DFT results

According to LDA, YHfNO2 in I212121 (at 10 GPa) has a calculated minimum direct energy gap of 2.931 eV.
According to r²SCAN+U, V₂GaO₆ in Cm has a ΔE_f of -2.25 eV per atom.
At the G0W0@r²SCAN+U level, FeMoO4 in P2/c (start: r²SCAN+U) shows a spin splitting of the conduction band minimum from G0W0 on top of r2SCAN+U of 0.00 eV and a valence band edge spin splitting (G0W0 on r2SCAN+U) of 0.00 eV.
At the HSE06 level, phosphorus replacing selenium (site 4 of 4) in a sheet of Sn₂ZrS₂Se₄ (sublattice concentration 1/12) shows a calculated largest gap near E_F of 1.062 eV and a calculated highest occupied to lowest unoccupied eigenvalue gap of 0.000 eV.
At the r2SCAN level, BeSnN2 in Pna21 shows a hole effective mass along the b axis of 0.48 m₀, an a-axis hole effective mass of 1.9 m₀ and a c-axis hole mass m_h,c of 2.0 m₀.
According to r2SCAN, Ga₅Sr₆N (101̄1) in R3̄c (Sr (out of Sr₂Ga) termination above Sr and N) has a work function of 2.78 eV.
According to SevenNet-0 (machine-learned potential), TiTa5NiPt in Pmm2 has a ΔE_f of -0.24 eV per atom.
According to HSE06, a vacancy–silicon defect pair (V(Hf)–Si(Hf)) in hafnium oxide in Pca2₁ (remark: the host may rearrange around Si_Hf–v_Hf(0); the host may rearrange around Si_Hf–v_Hf(-2)) has a charge-state transition level (2-/0) referenced to the VBM of 1.76 eV and a charge-state transition level (2-/0) under the CBM of 4.32 eV.
According to r2SCAN, V7S8 in P-1 has a shortest V–S bond length of 2.41 angstrom.
At the r2SCAN level, Ru₂YbP₂ in I4/mmm shows an occupied P 3p band center relative to the Fermi level of -5.38 eV.
According to PBEsol, Na2Ga2OSe3 in C2 (-0.5% uniaxial strain along [010]) has an E_strained − E_unstrained of 0.072 meV atom⁻¹ and a uniaxial stress σ (positive in tension) of -0.205 GPa.
According to HSE06, PaSbS4 in C2/m has a calculated band-gap energy of 1.85 eV.
At the r2SCAN level, Sn₄CdSe₅ in I4/m (remark: doubtful: the cell's symmetry or starting geometry may have kept it from a lower structure) shows a lowest zone-center optical phonon frequency (negative if imaginary) of -46.52 1/cm.
According to r²SCAN+rVV10, Ge₃₄As₂₉Se₃₇ glass (remark: a learned potential made the glass) has an optical relative permittivity ε_opt of 11.1 and a static dielectric constant (electronic + ionic) of 15.9.
At the r2SCAN level, Pb₂CO₃F₂ in Pbcn shows an avg. on-site spring constant k of Pb of 93 N/m, an avg. on-site spring constant k of C of 840 N/m, an avg. on-site spring constant k of O of 355 N/m and an avg. on-site spring constant k of F of 55 N/m.
At the r²SCAN+U shifted to the HSE06 gap level, BaYCuCoO5 in P4/nmm shows a calculated excess of the optical onset over the energy gap of 0.34 eV, a direct absorption edge (α = 10 μm⁻¹) of 3.08 eV, an α_direct at λ = 589 nm of 0.00 per μm and an ideal PCE at 0.5 μm absorber thickness (direct transitions only) of 6.0 %.